Simulation summary

r2SCAN meta-GGA run on RhPO4 (Cmcm, #63) finished: shear modulus = 82 GPa, Young's modulus = 207 GPa
r2SCAN meta-GGA run on KLiCdO2 (C2/m, #12) finished: shear modulus = 19.6 GPa, Young's modulus = 52.6 GPa